First-principles data

Q: What does DFT-r2SCAN give for substitutional tungsten on the molybdenum site (WMo) in MoNb4Si3 in C2/c (on 1 of 4 sublattice sites)?
A: The lattice parameter a is 11.16 Å, the unit cell dimension b is 9.963 Å, the lattice parameter c is 5.032 Å, the average distance from the dopant site to its 6 nearest neighbors is 2.571 Å and the relative change in volume per atom is 0.035 %.

Q: What does DFT-r2SCAN give for TlAlO2 in Fd-3m?
A: The average Bader charge of Tl is 0.74 e, the average Bader charge of Al is 2.57 e and the average Bader charge of O is -1.65 e.